Calculated properties

HgIr2S4 (Fd-3m) by r2SCAN → net magnetic moment 0.0 μB/atom